compound; symmetry; theory; result
Ti₂Ni₂In; #136; r2SCAN; "free-carrier plasma energy without interband screening 3.03 eV; minimum Drude plasma frequency over polarization directions 2.18 eV; ħω of the lowest plasmon 14.73 eV; plasmonic FOM (−Re ε/Im ε) at 633 nm 0.14; solar absorptance αs (opaque) 41 %; visible light transmittance of a 10 nm film 19 %"
La2Rh3Sn; R-3m; r2SCAN; "free-carrier plasma energy without interband screening 4.20 eV; minimum Drude plasma frequency over polarization directions 3.78 eV; ħω of the lowest plasmon 12.22 eV; plasmonic FOM (−Re ε/Im ε) at 633 nm 0.07; solar absorptance αs (opaque) 43 %; visible light transmittance of a 10 nm film 25 %"
La₂NiGa₁₂; #125; r2SCAN; "free-carrier plasma energy without interband screening 3.84 eV; minimum Drude plasma frequency over polarization directions 2.25 eV; ħω of the lowest plasmon 14.02 eV; solar absorptance αs (opaque) 37 %; visible light transmittance of a 10 nm film 16 %; hyperbolic bandwidth 0.00 eV"
ScTaRu2; Fm-3m; r2SCAN; "free-carrier plasma energy without interband screening 2.69 eV; ħω of the lowest plasmon 10.70 eV; solar absorptance αs (opaque) 45 %; visible light transmittance of a 10 nm film 19 %; average interband ε₂ between 800 and 2500 nm 36"
TiTa₂W₈; #12; r2SCAN; "free-carrier plasma energy without interband screening 5.95 eV; minimum Drude plasma frequency over polarization directions 5.39 eV; ħω of the lowest plasmon 15.45 eV; plasmonic FOM (−Re ε/Im ε) at 633 nm 0.06; solar absorptance αs (opaque) 37 %; visible light transmittance of a 10 nm film 20 %"
RuCuZnGa; #47; r2SCAN; "free-carrier plasma energy without interband screening 5.53 eV; minimum Drude plasma frequency over polarization directions 4.79 eV; ħω of the lowest plasmon 17.08 eV; plasmonic FOM (−Re ε/Im ε) at 633 nm 0.02; solar absorptance αs (opaque) 45 %; visible light transmittance of a 10 nm film 42 %"
gamma-brass Rh₂Zn₁₁; -; r2SCAN; "free-carrier plasma energy without interband screening 4.55 eV; ħω of the lowest plasmon 13.79 eV; solar absorptance αs (opaque) 42 %; visible light transmittance of a 10 nm film 17 %; average interband ε₂ between 800 and 2500 nm 20"
Y₃Mg₃IrCuGa; #174; r2SCAN; "free-carrier plasma energy without interband screening 3.45 eV; minimum Drude plasma frequency over polarization directions 2.76 eV; ħω of the lowest plasmon 13.51 eV; plasmonic FOM (−Re ε/Im ε) at 633 nm 0.17; solar absorptance αs (opaque) 37 %; visible light transmittance of a 10 nm film 23 %"
TaV₂Sb; #131; r2SCAN; "free-carrier plasma energy without interband screening 1.95 eV; ħω of the lowest plasmon 20.41 eV; solar absorptance αs (opaque) 40 %; visible light transmittance of a 10 nm film 15 %; hyperbolic bandwidth 0.00 eV; average interband ε₂ between 800 and 2500 nm 47"
LaCoSi₃; #107; r2SCAN; "free-carrier plasma energy without interband screening 3.84 eV; minimum Drude plasma frequency over polarization directions 3.49 eV; ħω of the lowest plasmon 16.03 eV; solar absorptance αs (opaque) 44 %; visible light transmittance of a 10 nm film 20 %; hyperbolic bandwidth 0.00 eV"
Y₃MgRhPt₂Zn₂; #38; r2SCAN; "free-carrier plasma energy without interband screening 3.28 eV; minimum Drude plasma frequency over polarization directions 2.82 eV; ħω of the lowest plasmon 13.35 eV; plasmonic FOM (−Re ε/Im ε) at 633 nm 0.55; solar absorptance αs (opaque) 39 %; visible light transmittance of a 10 nm film 38 %"
CsIrP; P4/nmm; r²SCAN+rVV10; "free-carrier plasma energy without interband screening 2.76 eV; minimum Drude plasma frequency over polarization directions 1.04 eV; solar absorptance αs (opaque) 67 %; visible light transmittance of a 10 nm film 57 %; hyperbolic bandwidth 0.30 eV; average interband ε₂ between 800 and 2500 nm 6.6"
Ag5Zn2Al2; P-1; r2SCAN; "free-carrier plasma energy without interband screening 6.68 eV; minimum Drude plasma frequency over polarization directions 6.37 eV; ħω of the lowest plasmon 9.66 eV; plasmonic FOM (−Re ε/Im ε) at 633 nm 0.66; solar absorptance αs (opaque) 25 %; visible light transmittance of a 10 nm film 22 %"
CrMn₂Co; #123; r2SCAN; "free-carrier plasma energy without interband screening 2.13 eV; minimum Drude plasma frequency over polarization directions 1.55 eV; ħω of the lowest plasmon 15.36 eV; solar absorptance αs (opaque) 47 %; visible light transmittance of a 10 nm film 19 %; hyperbolic bandwidth 0.00 eV"
Hf₃Pd₄In; #123; r2SCAN; "free-carrier plasma energy without interband screening 4.54 eV; minimum Drude plasma frequency over polarization directions 4.20 eV; ħω of the lowest plasmon 12.22 eV; plasmonic FOM (−Re ε/Im ε) at 633 nm 0.31; solar absorptance αs (opaque) 44 %; visible light transmittance of a 10 nm film 44 %"
CaZn₂In; #51; r2SCAN; "free-carrier plasma energy without interband screening 5.41 eV; minimum Drude plasma frequency over polarization directions 4.96 eV; ħω of the lowest plasmon 11.48 eV; plasmonic FOM (−Re ε/Im ε) at 633 nm 0.41; solar absorptance αs (opaque) 32 %; visible light transmittance of a 10 nm film 18 %"